Task: estimate the r2SCAN result for BaGe4O9 (P321) (temperature: 600 K).
Answer: median phonon group velocity (heat-carrying modes, minimum-κ direction) 1.9 km s⁻¹ and median τ of heat-carrying phonons along the direction of lowest κ 5.0 ps

Task: estimate the r2SCAN+rVV10 result for Ca3S7Sn2 (P63) (temperature: 300 K).
Answer: median group velocity of heat-carrying phonons along the direction of highest thermal conductivity 2.7 km s⁻¹ and median phonon lifetime (heat-carrying modes, κ_max direction) 14 ps

Q: What does r2SCAN+rVV10 give for AsCsMn (P4/nmm) (temperature: 300 K)?
A: The median phonon group velocity (heat-carrying modes, minimum-κ direction) is 0.86 km s⁻¹ and the median τ of heat-carrying phonons along the direction of lowest κ is 15 ps.

Task: estimate the r2SCAN+rVV10 result for AlAuTe (C2/m) (temperature: 600 K).
Answer: median group velocity of heat-carrying phonons along the direction of highest thermal conductivity 1.3 km s⁻¹ and median phonon lifetime (heat-carrying modes, κ_max direction) 8.0 ps

Q: What does r2SCAN give for CuAuF4 (P-1) (at 300 K)?
A: The median group velocity of heat-carrying phonons along the direction of highest thermal conductivity is 1.3 km s⁻¹ and the median phonon lifetime (heat-carrying modes, κ_max direction) is 4.0 ps.

Task: estimate the r2SCAN result for BrIn5S5 (Pmn21) (temperature: 300 K).
Answer: median phonon group velocity (heat-carrying modes, minimum-κ direction) 1.0 km s⁻¹ and median τ of heat-carrying phonons along the direction of lowest κ 7.4 ps

Q: What does r2SCAN give for CaCu2O3 (Pmmn) (temperature: 300 K)?
A: The median phonon group velocity (heat-carrying modes, minimum-κ direction) is 1.6 km s⁻¹ and the median τ of heat-carrying phonons along the direction of lowest κ is 11 ps.

Q: What does r2SCAN+U give for Ba2Cl2NiO10Te4 (P-1) (temperature: 600 K)?
A: The median group velocity of heat-carrying phonons along the direction of highest thermal conductivity is 1.6 km s⁻¹ and the median phonon lifetime (heat-carrying modes, κ_max direction) is 3.2 ps.

Q: What does r2SCAN+rVV10 give for InSbSe (Cm) (at 600 K)?
A: The median phonon group velocity (heat-carrying modes, minimum-κ direction) is 0.85 km s⁻¹ and the median τ of heat-carrying phonons along the direction of lowest κ is 20 ps.

Task: estimate the r2SCAN result for As2CuO2Y2Zn (P-4m2) (temperature: 600 K).
Answer: median group velocity of heat-carrying phonons along the direction of highest thermal conductivity 2.2 km s⁻¹ and median phonon lifetime (heat-carrying modes, κ_max direction) 1.1 ps

Task: estimate the r2SCAN+rVV10 result for PSe (C2/m) (temperature: 600 K).
Answer: median phonon group velocity (heat-carrying modes, minimum-κ direction) 0.88 km s⁻¹ and median τ of heat-carrying phonons along the direction of lowest κ 7.2 ps

Task: estimate the r2SCAN+rVV10 result for RbMgP (P4/nmm) (at 600 K).
Answer: median group velocity of heat-carrying phonons along the direction of highest thermal conductivity 1.9 km s⁻¹ and median phonon lifetime (heat-carrying modes, κ_max direction) 5.9 ps

Q: What does r2SCAN+rVV10 give for Cs2Ni3S4 (P63/mmc) (temperature: 600 K)?
A: The median group velocity of heat-carrying phonons along the direction of highest thermal conductivity is 1.8 km s⁻¹ and the median phonon lifetime (heat-carrying modes, κ_max direction) is 4.9 ps.

Task: estimate the r2SCAN+rVV10 result for ordered W0.5Mo0.5Te0.5Se0.5S (P3m1) (temperature: 300 K).
Answer: median group velocity of heat-carrying phonons along the direction of highest thermal conductivity 2.4 km s⁻¹ and median phonon lifetime (heat-carrying modes, κ_max direction) 41 ps

Task: estimate the r2SCAN result for YBO2Te (Cmc21) (at 300 K).
Answer: median group velocity of heat-carrying phonons along the direction of highest thermal conductivity 3.1 km s⁻¹